Calculations on Ge1 Si1 (R-3m) with Tersoff (force field) yield a volume of the unit cell (hexagonal axes, 12 atoms) of 255.4 Å³. Calculations on Ba1 H1 Mg1 P1 (P63mc) with PBEsol yield a volume of the unit cell (Z = 2) of 179.0 Å³. With HSE06, we obtain for Al1 F6 Rb1 Sr1 (P3m1) a volume of the unit cell of 135.6 Å³, a number of atoms in the cell of 9 and a volume per atom of 15.07 Å³. Calculations on Cu4 Eu1 O4 Sr1 (I-4m2) with r²SCAN yield a volume of the unit cell (20 atoms) of 288.4 Å³. With PBEsol, we obtain for Be1 Cd1 Hg1 Se3 (P3m1) a volume of the unit cell (6 atoms) of 146.1 Å³. Calculations on As1 Sc1 Te3 (Pnma) with r²SCAN+rVV10 yield a volume of the unit cell (Z = 4) of 617.2 Å³. With PET-OMat-S (machine-learned potential), we obtain for BaEuZr2O6 (P4/mmm) a volume of the unit cell of 148.2 Å³ and a number of formula units Z of 1. With r²SCAN, we obtain for Cu2 S1 Si1 Te2 (Cmc21) a volume of the unit cell (Z = 4) of 547.2 Å³.